A neutral missing Pt atom (4-fold site) in AlPt$_{3}$Ca$_{2}$Ge$_{4}$ in P$\bar{4}$m2 (30-atom host supercell) was studied in r2SCAN+SOC, where its average DOS within approximately ±0.4 eV of the Fermi level equals 0.374 states/eV per atom.

Within r2SCAN+rVV10, ordered Mg$_{0.8}$Cd$_{0.2}$Te(11$\bar{2}$0) surface in P3m1 (top layer Mg$_{4}$CdTe$_{5}$, then Mg$_{4}$CdTe$_{5}$) is found to have a directionally averaged tensile surface stress of 0.3 N/m.

Within r²SCAN, a randomly substituted solid solution of Ti$_{2}$Al$_{0.5}$Sn$_{0.5}$C in P6$_{3}$/mmc is found to have a formation energy per atom of -0.82 eV per atom.

Within GGA-PBEsol, VLiNaF$_{6}$ in P312 is found to have a total magnetic moment per atom of 0.11 μ_B/atom.

Within r²SCAN, In$_{2}$Ni$_{4}$Ca$_{3}$ in C2/m is found to have a C$_{abs}$/V of a small sphere in water (400–700 nm) of 23 μm²/μm³ and a C$_{abs}$/V of a small sphere in water (700–1350 nm) of 6.9 μm²/μm³.

Mo(110) bonded to VB(101) was studied in r2SCAN+rVV10, where its interface separation energy equals 4.75 J m-2, its adhesion energy W$_{ad}$ (capped at twice the metal's surface energy) equals 4.75 J m-2, its angle of contact equals 66 deg and its vertical distance across the interface equals 1.76 Å.

Sn$_{4}$PdIr$_{3}$ in P2/m was studied in r²SCAN, where its ρλ product along the least favorable axis equals 19.6 ×10⁻¹⁶ Ω m².

PtRhCo$_{4}$ in Cmcm was studied in r²SCAN, where its absolute value of the spin moment μ$_{S}$ at the Co site (SOC included) equals 2.15 μ_B, its absolute value of the spin moment μ$_{S}$ at the Rh site (SOC included) equals 0.87 μ_B, its absolute value of the spin moment μ$_{S}$ at the Pt site (SOC included) equals 0.41 μ_B and its total m$_{s}$ (with SOC) equals 9.40 μB per formula unit.

Within HSE06, BeZnS2 in P-4m2 (+3% uniaxial strain along [001]) is found to have a theoretical lowest direct bandgap of 4.317 eV.

Within GGA-PBEsol, In$_{2}$Ag$_{2}$GeO$_{6}$ in C2/m is found to have a hole effective mass (harmonic mean over directions) of 1.676 mₑ, a VRH shear modulus G of 30.09 GPa, a Young's modulus E in the Hill approximation of 81.37 GPa, a Poisson's ratio from the Hill-averaged bulk and shear moduli of 0.352, a longitudinal sound velocity v$_{l}$ (polycrystalline) of 4.555 km/s and a S-wave velocity of the polycrystalline material of 2.175 km/s.

Sn$_{3}$Pd$_{2}$RuMg$_{3}$ in P$\bar{6}$2m was studied in HSE12s, where its theoretical band gap equals 0.00 eV.

A substitutional Zn impurity at the Cu site in MgCu$_{2}$SiTe$_{4}$ in I$\bar{4}$2m (in the growth limit that most favours this defect) was studied in r2SCAN+rVV10 with HSE06 band edges (remark: further charges may be stable), where its formation energy (E$_{F}$ = E$_{g}$/2) equals 0.68 eV.

GaCd$_{2}$AgSe$_{2}$S$_{2}$ in Cm was studied in r2SCAN+rVV10, where its mean phonon frequency ⟨ω⟩ for Ag atoms equals 68 cm⁻¹, its mean phonon frequency ⟨ω⟩ for Cd atoms equals 102 cm⁻¹, its mean phonon frequency ⟨ω⟩ for Ga atoms equals 161 cm⁻¹, its mean phonon frequency ⟨ω⟩ for Se atoms equals 155 cm⁻¹ and its mean phonon frequency ⟨ω⟩ for S atoms equals 240 cm⁻¹.

Within r²SCAN, Ga$_{8}$Cu$_{2}$Ca(101) surface in I4/mmm is found to have a work function φ of 3.89 eV.

AuBiCl$_{6}$ in P$\bar{1}$ was studied in r2SCAN+rVV10, where its average QTAIM atomic volume of Bi equals 19.4 Å³, its average QTAIM atomic volume of Au equals 20.9 Å³ and its average QTAIM atomic volume of Cl equals 28.4 Å³.

Within r²SCAN, CrSiP$_{2}$ON$_{5}$ in Cm is found to have a bulk modulus of 261 GPa.

UOs3 in Pm-3m was studied in r²SCAN, where its ε$_{1}$ at 633 nm equals 11 and its imaginary permittivity ε″ at 633 nm equals 36.

Within r2SCAN+SOC, MgHgSe2 in Pmn21 (remark: The undoped crystal's own electrons and holes change the coefficient by 10 μV/K or more up to 10¹⁸ per cm³ at 900 K, and the second set's often at heavier doping and lower temperature too. Those values hang on the gap, and on giving electrons and holes the same relaxation time. r2SCAN usually makes a gap too narrow. HSE06 gives these bands a gap of 1.28 eV) is found to have an intrinsic electrical conductivity in the a direction divided by the relaxation time at 600 K of 0.0014 ×10¹⁸ per Ω m s, an intrinsic electrical conductivity in the a direction divided by the relaxation time at 900 K of 0.039 ×10¹⁸ per Ω m s, an undoped electrical conductivity over relaxation time along the b axis at 600 K of 0.00081 ×10¹⁸ per Ω m s, an undoped electrical conductivity over relaxation time along the b axis at 900 K of 0.023 ×10¹⁸ per Ω m s, a relaxation-time-normalized electrical conductivity of the undoped crystal parallel to the c axis at 600 K of 0.00079 ×10¹⁸ per Ω m s and a relaxation-time-normalized electrical conductivity of the undoped crystal parallel to the c axis at 900 K of 0.023 ×10¹⁸ per Ω m s.

GdTiO3 in Pnma was studied in r2SCAN+U, where its average QTAIM atomic volume of Gd equals 14.0 Å³, its average QTAIM atomic volume of Ti equals 7.8 Å³ and its average QTAIM atomic volume of O equals 12.5 Å³.

C16H4N2S2F6 in P-1 was studied in r2SCAN+rVV10, where its elastic stiffness C11 equals 18.8 GPa, its elastic stiffness C12 equals 8.3 GPa, its elastic stiffness C13 equals 9.4 GPa, its elastic stiffness C22 equals 28.6 GPa, its elastic stiffness C23 equals 4.7 GPa and its elastic stiffness C33 equals 67.0 GPa.

Ba2AuIn4Sn3 in P-4m2 was studied in r²SCAN, where its V/N equals 30.3 Å3/atom.

Within r²SCAN, LaSi$_{2}$P$_{6}$(010) surface in Cmc2$_{1}$ is found to have a surface ionisation energy of 4.99 eV.

Within r²SCAN, Si on In's site next to interstitial H in zinc-blende InP in F-43m is found to have a transition level (2+/0) above E$_{v}$ of 0.49 eV.

Pd$_{2}$CaSb in Pnma was studied in GGA-PBEsol, where its V/N equals 20.5 Å3/atom.